DFT results

r2SCAN meta-GGA run on Ag2Zn2F7(100) (Fd-3m, No. 227), Ag (out of Ag2Zn2) termination above 4 F (out of 5 F) and F and, on the other side, F (out of 5 F) termination above F, AgZn2 (out of Ag2Zn2) and F finished: surface energy averaged over both terminations = 0.63 J/m^2, mean tensile surface stress averaged over in-plane directions = 0.4 N/m
r2SCAN+U run on MgZnMnF6(10-11) (P-31c, No. 163), F termination above F and Zn and, on the other side, F termination above F and Mg finished: surface energy averaged over both terminations = 0.81 J/m^2, E − E_VBM of occupied surface states = 0.16 eV, offset of the empty surface band minimum below the bulk CBM = 0.34 eV, mean tensile surface stress averaged over in-plane directions = 0.6 N/m
r2SCAN meta-GGA run on LaPd3S4 (Pm-3n), (110) surface, ending in LaS2 over Pd and, on the other side, ending in Pd over PdS2 finished: surface energy averaged over both terminations = 0.97 J/m^2, mean tensile surface stress averaged over in-plane directions = 1.4 N/m
r2SCAN+rVV10 run on MgHg4Te5 (I-4m2), (001) surface, ending in half a plane of Hg over Te, Hg, Te, Hg, Te and Mg and, on the other side, ending in half a plane of Hg over Te, Hg, Te and Mg finished: surface energy averaged over both terminations = 0.23 J/m^2, mean tensile surface stress averaged over in-plane directions = 0.3 N/m
r2SCAN+rVV10 run on InGa2Sb3(021) (Cc, No. 9), Ga termination above Sb and, on the other side, Sb termination above Ga finished: surface energy averaged over both terminations = 0.71 J/m^2, mean tensile surface stress averaged over in-plane directions = 0.5 N/m
r2SCAN meta-GGA run on La2Mn3Cu9P7 (P-6), (11-20) surface, ending in Mn (out of MnCu) over P and, on the other side, ending in Cu (out of MnCu) over Cu finished: surface energy averaged over both terminations = 1.19 J/m^2, mean tensile surface stress averaged over in-plane directions = 0.6 N/m
r2SCAN meta-GGA run on LuCoC (P42/mmc), (001) surface, ending in Lu over CoC and, on the other side, ending in CoC over Lu finished: surface energy averaged over both terminations = 2.37 J/m^2, mean tensile surface stress averaged over in-plane directions = 0.5 N/m
r2SCAN+rVV10 run on Cu2MgSnTe4 (I-4), (110) surface, ending in Te over CuMg and, on the other side, ending in Te over CuSn finished: surface energy averaged over both terminations = 0.53 J/m^2, mean tensile surface stress averaged over in-plane directions = 0.4 N/m
r2SCAN meta-GGA run on CaCu5-type LaCo5 (P6/mmm), (10-10) surface, ending in Co over 2 Co and, on the other side, ending in LaCo over Co finished: surface energy averaged over both terminations = 1.51 J/m^2, mean tensile surface stress averaged over in-plane directions = 2.0 N/m
r2SCAN meta-GGA run on CeCuAl (P-62m), (0001) surface, ending in Cu2Al3 over Ce3Cu and, on the other side, ending in Ce3Cu over Cu2Al3 finished: surface energy averaged over both terminations = 1.37 J/m^2, mean tensile surface stress averaged over in-plane directions = 1.6 N/m
r2SCAN meta-GGA run on SrMnCuGe2(101) (I-4m2, No. 119), half a layer of Sr termination above Mn and, on the other side, half a layer of Sr termination above Cu finished: surface energy averaged over both terminations = 1.13 J/m^2, mean tensile surface stress averaged over in-plane directions = 0.5 N/m
r2SCAN meta-GGA run on Y6Pt13Ga4(100) (Im-3m, No. 229), 4 Pt termination above Y and, on the other side, Y4Pt5 termination above 4 Pt finished: surface energy averaged over both terminations = 1.55 J/m^2, mean tensile surface stress averaged over in-plane directions = 0.8 N/m
r2SCAN+rVV10 run on Hg2ZnSe3(010) (Cc, No. 9), HgZnSe termination above Se and, on the other side, HgSe termination above HgSe finished: surface energy averaged over both terminations = 0.37 J/m^2, mean tensile surface stress averaged over in-plane directions = 0.3 N/m
r2SCAN meta-GGA run on Cu3Sn(PO4)4(100) (Pm, No. 6), 3 O termination above O and, on the other side, 3 O termination above Cu finished: surface energy averaged over both terminations = 0.45 J/m^2, mean tensile surface stress averaged over in-plane directions = 0.0 N/m
r2SCAN meta-GGA run on Y3Rh2Si3(001) (Cmcm, No. 63), YSi termination above Y and, on the other side, Y termination above Rh finished: surface energy averaged over both terminations = 1.31 J/m^2, mean tensile surface stress averaged over in-plane directions = 1.3 N/m
r2SCAN meta-GGA run on Sr3MoO6(11-20) (R-3, No. 148), SrO (out of SrO2) termination above SrO2, 2 O, 2 Mo, 2 O, SrO2, SrO2 and 2 Sr and, on the other side, O (out of SrO2) termination above 2 Sr finished: surface energy averaged over both terminations = 0.80 J/m^2, E − E_VBM of occupied surface states = 0.39 eV, mean tensile surface stress averaged over in-plane directions = 0.4 N/m